Simulation summary

* cubic Mg6Cd2O (space group Fm-3m): r2SCAN+rVV10 cell volume V (Z = 4) 660.2 Å³
* orthorhombic perovskite LaGaO3: r2SCAN+rVV10 unit cell volume (Z = 4) 234.2 Å³
* trigonal Li2MgNi3H9 (space group P-3m1): PBEsol cell volume V (Z = 1) 102.4 Å³
* tetragonal HgCaC4N4S4 (space group I-4): PBEsol (remark: doubtful: two programs disagree under PBEsol) cell volume V (Z = 2) 573.1 Å³, volume per atom 20.47 Å³
* monoclinic CuMg(SO4)2 (space group P2_1/c): r2SCAN+U unit cell volume 276.5 Å³, number of formula units Z 2
* Y6Al2N (space group Fm-3m): r2SCAN cell volume (Z = 4) 887.0 Å³
* monoclinic K2YScSe4 (space group P2/m): r2SCAN+rVV10 unit cell volume 217.2 Å³, number of atoms in the cell 8
* tetragonal Mg4GaSn (space group P4/mmm): PET-OMAD-S (machine-learned potential) unit cell volume 143.7 Å³, number of formula units Z 1